{"compound": "C16H32N6NiO14", "space_group": "P-1", "method": "r²SCAN+rVV10", "Ni-site Vzz [×10²¹ V/m²]": -3.87, "η of the EFG at Ni": 0.57, "magnitude of CQ(Ni) [MHz]": 15.2, "highest NQR transition frequency for Ni [MHz]": 7.99}
{"compound": "Cu3P4S3Br3", "space_group": "Pnma", "system": "Cu vacancy, site 8d at 0.18 0.02 0.47, in equilibrium with the phases into which the crystal would decompose", "method": "r²SCAN with HSE06 band edges", "remark": "further charges may be stable", "formation energy with the Fermi level at midgap [eV]": -0.14}
{"compound": "Rb2PdC2", "space_group": "P-3m1", "method": "r²SCAN", "bulk modulus B0 [GPa]": 34}
{"compound": "tetragonal Sn4RhFe", "space_group": "I422, #97", "method": "r²SCAN", "maximum integrated spin magnetization within an atomic sphere [Bohr magnetons]": 2.67}